orthorhombic Li2TiN2 (space group Pmma) by r²SCAN -> unit-cell volume (10 atoms) 106.1 Å³
cubic Nd6Mg23 (space group Fm-3m) by r²SCAN -> unit-cell volume 2993 Å³, number of atoms in the cell 116, volume per atom 25.80 Å³
trigonal Ga2InSb3 (space group P3m1) by GGA-PBEsol -> unit-cell volume 182.6 Å³, number of atoms in the cell 6, volume per atom 30.44 Å³
WO3 (space group P4/nmm) by r²SCAN -> unit-cell volume (8 atoms) 112.1 Å³
InNiO3 (space group P63/mmc) by MACE-MPA-0 (machine-learned potential) -> unit-cell volume (Z = 2) 117.8 Å³
monoclinic Pd3Bi2Te2 (space group C2/m) by r²SCAN+rVV10 -> unit-cell volume (28 atoms) 658.3 Å³
orthorhombic W2B3 (space group Imm2) by r²SCAN -> unit-cell volume 96.96 Å³, number of atoms in the cell 10
rhombohedral BaZrPI (space group R3m) by GGA-PBEsol -> unit-cell volume (hexagonal axes) 338.2 Å³, number of atoms in the cell 12
triclinic CaBi6O4(PO4)4 (space group P-1) by r²SCAN -> unit-cell volume 419.1 Å³, number of atoms in the cell 31
orthorhombic YAu3 (space group Pmmn) by revTPSS -> unit-cell volume (Z = 2) 153.9 Å³
monoclinic Sr2CuP2O8 (space group C2/m) by GGA-PBEsol (remark: not the ground state) -> unit-cell volume (26 atoms) 366.1 Å³
Ge2ZrSnO6 (space group Pm) by r²SCAN -> unit-cell volume 137.7 Å³, number of atoms in the cell 10, volume per atom 13.77 Å³